Simulation summary

* GaGeAsS in P6̄m2, no. 187, carriers: holes: a thermal average over PBEsol's bands (fitted to HSE06's, with spin-orbit coupling) hole transport effective mass m*_σ from HSE06 bands 0.365 m₀